DFT results

According to DFT (PBEsol), rock-salt gallium(II) telluride (Fm-3m, No. 225) (+2.25% biaxial strain in the (001) plane) has a calculated E_gap of 0.00 eV. Experimentally, unstrained GaTe (layered, C2/m) has a band gap of 1.8 eV (0 K).

According to r2SCAN meta-GGA, BaMg2FeH8 (P-3m1, No. 164) has a calculated E_gap of 1.92 eV.

At the r2SCAN+rVV10 level, YRhGaSb3 (P4/nmm, No. 129) shows a calculated E_gap of 0.00 eV.

At the r2SCAN meta-GGA level, Ti8Si2C3N (Cm) (+3% shear strain between [001] and [010]) shows a calculated E_gap of 0.00 eV.

At the HSE06 hybrid DFT level, BiSb (P2/m) shows a calculated E_gap of 0.00 eV.

At the HSE06 hybrid DFT level, V2Br5Cl (P1, No. 1) shows a calculated E_gap of 2.56 eV.

According to r2SCANh, Zr3WN6 (Iba2, No. 45) has a calculated E_gap of 2.47 eV.

At the r2SCAN meta-GGA level, Cu2ZnZrSe4 (Fmm2, No. 42) shows a calculated E_gap of 1.00 eV.

At the r2SCAN meta-GGA level, the (010) surface of CaAgGe2 (P21/m) (4.2 Å film) shows a calculated E_gap of 0.00 eV.

According to DD-r2SCANH, Zn4SSeTe2 (P3m1, No. 156) has a calculated E_gap of 1.75 eV.

At the HSE06 hybrid DFT level, Y3Fe2B2N3 (I4/mmm) (spins alternating (101) planes) shows a calculated E_gap of 0.00 eV.

At the SCAN+rVV10 level, TeSe2 (C2, No. 5) (remark: doubtful: it relaxed to a cell whose proportions differ from the given one's by over 8%) shows a calculated E_gap of 0.70 eV.

At the HSE06 hybrid DFT level, NaBaEuSi3O9 (P212121) shows a calculated E_gap of 3.76 eV.

At the rVV10 level, rock-salt PbSe (Fm-3m) (-1% biaxial strain in the (110) plane) shows a calculated E_gap of 0.25 eV. In experiments on unstrained PbSe (halite, Fm-3m), the band gap is 0.26 eV (298 K).

According to optPBE-vdW, chalcopyrite AgInSe2 (I-42d) has a calculated E_gap of 0.00 eV. Experimentally, it has a band gap of 1.18 eV.

At the r2SCAN meta-GGA level, Hf3TaFe8 (P3m1, No. 156) shows a calculated E_gap of 0.00 eV.